{"compound": "scandium gallium silicide Sc2GaSi", "space_group": "P21/m, no. 11", "method": "DFT (r2SCAN)", "electrons per atom (filled shells, Sc 3d)": 1.8, "band centre from the Fermi level (filled shells, Sc 3d) [eV]": -1.59, "electrons per atom (filled shells, Ga 4s)": 1.2, "band centre from the Fermi level (filled shells, Ga 4s) [eV]": -6.60, "electrons per atom (filled shells, Ga 4p)": 2.6, "band centre from the Fermi level (filled shells, Ga 4p) [eV]": -2.57}
{"compound": "Ag2CdSnSe2S2", "space_group": "Fmm2, no. 42", "system": "Fe_Sn, at the defect's most favorable μ limit", "method": "r2SCAN+rVV10 with HSE06 band edges", "formation energy with Fermi level at valence band top (charge 0) [eV]": 1.42, "formation energy with Fermi level at valence band top (charge -1) [eV]": 1.51, "formation energy with Fermi level at valence band top (charge -2) [eV]": 3.19}
{"compound": "HfSnWSe6", "space_group": "P1", "method": "r2SCAN+rVV10", "density [g/cm³]": 6.60, "energy above competing phases [meV/atom]": 49, "cohesive energy [eV/atom]": 4.68}
{"compound": "Sr3Ga4", "space_group": "Immm", "system": "(010) surface, 9.4 Å film", "method": "hybrid DFT (HSE06)", "remark": "doubtful: it includes the strain energy of another functional's geometry", "surface energy [J/m²]": 0.77}
{"compound": "C6H5Cl2NaO4S", "space_group": "P21/c", "method": "r2SCAN+rVV10", "field gradient Vzz (Na) [×10²¹ V/m²]": 0.82, "field gradient's asymmetry (Na)": 0.68, "quadrupole coupling size (Na) [MHz]": 2.05, "highest NQR line (Na) [MHz]": 1.10, "field gradient Vzz (S) [×10²¹ V/m²]": -0.78, "field gradient's asymmetry (S)": 0.31}
{"compound": "sodium calcium europium fluoride Na2CaEuF8", "space_group": "I-4m2, no. 119", "method": "hybrid DFT (HSE06)", "calculated least direct gap [eV]": 0.73}
{"compound": "HfZn5", "space_group": "Cmmm", "method": "DFT (r2SCAN)", "formation energy [eV per atom]": -0.14}
{"compound": "zinc iron selenide ZnFe2Se4", "space_group": "C2/m, no. 12", "method": "hybrid DFT (HSE06)", "density of states within about 0.2 eV of the Fermi level [states/eV per atom]": 0.345, "spin polarisation near the Fermi level [%]": 99.86, "largest spin moment on one atom [μB]": 3.349}
{"compound": "CuPS3", "space_group": "P42/mnm, no. 136", "system": "+3.6% strain along [001], no Poisson relaxation", "method": "DFT-PBEsol", "energy relative to the unstrained cell [meV/atom]": 7.194, "uniaxial stress, positive in tension [GPa]": 3.123}
{"compound": "intermetallic CrNiPt3", "space_group": "Cmcm, no. 63", "method": "DFT (r2SCAN)", "elastic constant (C44) [GPa]": 119, "elastic constant (C55) [GPa]": 151, "elastic constant (C66) [GPa]": 118}
{"compound": "Zr9Cu2P4", "space_group": "P4/mbm", "method": "DFT (r2SCAN)", "mean interband ε2 from 800 to 2500 nm": 34}
{"compound": "Ga3AlSb4", "space_group": "P-43m", "method": "r2SCAN+rVV10", "bulk modulus [GPa]": 56}
{"compound": "indium gallium antimonide In3Ga2Sb5", "space_group": "P4/mmm, no. 123", "method": "DFT (r2SCAN)", "density of states within about 0.2 eV of the Fermi level [states/eV per atom]": 0.469}
{"compound": "Ta2VRh", "space_group": "P4/mmm", "method": "DFT (r2SCAN)", "states at the Fermi level per eV per atom of its element (Ta 5d)": 0.58, "states at the Fermi level per eV per atom of its element (V 3d)": 0.97, "states at the Fermi level per eV per atom of its element (Rh 4d)": 0.60}
{"compound": "rubidium potassium iron selenide RbKFe2Se4", "space_group": "C2, no. 5", "system": "Ni_Fe (site 2 of 2), on 1 of 8 sublattice sites", "method": "hybrid DFT (HSE06)", "calculated widest gap near the Fermi level [eV]": 1.406, "calculated gap between filled and empty levels [eV]": 1.406, "net spin moment of the cell [μB]": 2, "largest spin moment on one atom [μB]": 3.729}
{"compound": "a-HZO (Zr:Hf = 80:20)", "method": "r2SCAN+rVV10", "remark": "a learned potential made the glass; this method failed its lab check; its conductivities tend to be low", "Allen-Feldman thermal conductivity (600 K) [W/(m K)]": 1.16}
{"compound": "Hg2GeS4", "space_group": "I-42m", "method": "r2SCAN+rVV10", "energy above hull [meV/atom]": 15, "cohesive energy [eV/atom]": 2.84, "density [g/cm³]": 5.78, "formation energy with spin-orbit coupling [eV/atom]": -0.302}
{"compound": "tantalum copper germanide Ta5Cu4Ge4", "space_group": "I4/m, no. 87", "method": "DFT (r2SCAN)", "interband ε2 (0.5 eV)": 44, "interband ε2 (0.75 eV)": 44, "interband ε2 (1 eV)": 36, "interband ε2 (1.25 eV)": 32, "interband ε2 (1.5 eV)": 28, "interband ε2 (2 eV)": 20}
{"compound": "intermetallic MgNiRuSn", "space_group": "F-43m, no. 216", "method": "DFT (r2SCAN)", "absorption of a small sphere in water (400 to 700 nm) [μm²/μm³]": 20, "absorption of a small sphere in water (700 to 1350 nm) [μm²/μm³]": 6.7}
{"compound": "C17H20O2", "space_group": "P-1", "method": "r2SCAN with spin–orbit coupling", "valence spin splitting [meV]": 0.00, "valence spin splitting coefficient α [eV Å]": 0.00, "conduction spin splitting [meV]": 0.00, "conduction spin splitting coefficient α [eV Å]": 0.00}
{"compound": "NaMo6Cl13", "space_group": "P-1", "system": "(001) surface, ending in Cl over Cl and Cl, from the bulk band edges", "method": "hybrid DFT (HSE06)", "surface ionization energy [eV]": 7.12}
{"compound": "BiMg2O2(AsO4)", "space_group": "Cmcm, no. 63", "method": "DFT (r2SCAN)", "electrons per atom (filled shells, Bi 6s)": 1.7, "band centre from the valence band top (filled shells, Bi 6s) [eV]": -7.84, "electrons per atom (filled shells, Bi 6p)": 1.4, "band centre from the valence band top (filled shells, Bi 6p) [eV]": -2.73, "electrons per atom (filled shells, As 4s)": 0.5, "band centre from the valence band top (filled shells, As 4s) [eV]": -8.20}
{"compound": "intermetallic LaPd2Al8", "space_group": "C2/m, no. 12", "method": "DFT (r2SCAN)", "resistivity times mean free path along worst axis [×10⁻¹⁶ Ω m²]": 28.3}
{"compound": "K2Zn(H2P2O7)2·2H2O", "space_group": "P-1, no. 2", "system": "Vac_K", "method": "r2SCAN with HSE06 band edges", "remark": "further charges may be stable", "transition level above valence band (0/-1) [eV]": 2.07, "transition level below conduction band (0/-1) [eV]": 5.06}
{"compound": "Ca2MnSbO6", "space_group": "P-1, no. 2", "method": "r2SCAN+U shifted to the HSE06 gap", "calculated onset above band gap [eV]": 1.10, "onset of direct absorption at 10 per μm [eV]": 4.11, "direct absorption at 589 nm [per μm]": 0.00, "efficiency of an ideal solar cell 0.5 μm thick by direct absorption [%]": 1.3}
{"compound": "lithium manganese ruthenium oxide Li3MnRuO6", "space_group": "C2, no. 5", "method": "r2SCAN+U", "volume [Å³ per atom]": 9.5}
{"compound": "Cr6CN3", "space_group": "P1, no. 1", "method": "DFT (r2SCAN)", "remark": "metallic, and in good metals electrons carry most of the heat", "bulk over shear modulus": 1.30, "longitudinal sound speed [km/s]": 7.22, "transverse sound speed [km/s]": 4.45, "mean sound speed [km/s]": 4.91, "Debye temperature [K]": 684, "minimum lattice thermal conductivity [W/(m K)]": 2.0}
{"compound": "Hf2CAs", "space_group": "P63/mmc, no. 194", "method": "DFT (r2SCAN)", "lattice constant a [Å]": 3.448, "lattice constant c [Å]": 12.30, "density [g/cm³]": 11.64, "mean distance to the nearest neighbour [Å]": 2.435, "shortest distance from Hf to its first shell of neighbours [Å]": 2.342, "longest distance from Hf to its first shell of neighbours [Å]": 2.342}
{"compound": "Ge2V2O7", "space_group": "C2/c, no. 15", "method": "r2SCAN+U", "energy above hull [meV/atom]": 58, "density [g/cm³]": 4.26}
{"compound": "intermetallic Hf6PtBi", "space_group": "Pm-3, no. 200", "method": "DFT (r2SCAN)", "unscreened plasma energy of free electrons [eV]": 2.44, "lowest plasmon [eV]": 15.90, "plasmonic quality −ε1/ε2 at 633 nm": 0.42, "sunlight absorbed by an opaque piece [%]": 38, "daylight through a 10 nm film [%]": 22, "mean interband ε2 from 800 to 2500 nm": 49}
{"compound": "V6O7F5", "space_group": "P1, no. 1", "method": "r2SCAN+U", "volume [Å³ per atom]": 10.7}
{"compound": "terbium copper tin sulfide Tb3CuSnS7", "space_group": "P63, no. 173", "system": "Ni_Sn", "method": "r2SCAN with HSE06 band edges", "remark": "further charges may be stable; 4f levels left out", "transition level above valence band (0/-1) [eV]": 0.34, "transition level below conduction band (0/-1) [eV]": 2.22, "transition level above valence band (-1/-2) [eV]": 1.19, "transition level below conduction band (-1/-2) [eV]": 1.38, "transition level above valence band (-2/-4) [eV]": 2.38, "transition level below conduction band (-2/-4) [eV]": 0.18}